{"compound": "Ni4Zr4Si7", "space_group": "I4/mmm", "method": "r2SCAN", "volume of the unit cell (Z = 4) [Å³]": 852.6}
{"compound": "SiS2-type BeCl2", "method": "PBE+D3(BJ)", "remark": "doubtful", "cell volume V [Å³]": 265.2, "number of formula units Z": 4, "volume per atom [Å³]": 22.10}
{"compound": "Sn3AgNi2Pd6", "space_group": "C2/m", "method": "PBEsol", "volume of the conventional unit cell [Å³]": 365.6, "number of atoms in the cell": 24, "volume per atom [Å³]": 15.23}
{"compound": "YCrO3", "space_group": "Pnma", "method": "PBEsol", "remark": "not the ground state", "unit cell volume [Å³]": 215.1, "number of atoms in the cell": 20}